Simulation summary

r²SCAN gives the (113) surface of CrMnCo4GaSn in P4/mmm a specific surface energy of 2.0 J/m2. r2SCAN+rVV10 predicts that Pd(111) on SrPd2(111) has an interface separation energy of 2.64 J/m2, a minimum distance across the interface d_min of 2.69 Å and a work function of the film minus that of the substrate of 2.42 eV.